Task: estimate the r2SCAN+rVV10 result for Cs2SnS2 in P21/c.
Answer: calculated VBM–CBM gap 1.85 eV

Q: What does r2SCAN+rVV10 give for Rb₄NiAs₂ in R3̄m, rhombohedral?
A: The E_above_hull is 21 meV per atom, the cohesive energy of the solid is 2.45 eV per atom and the crystal density is 3.40 g cm⁻³.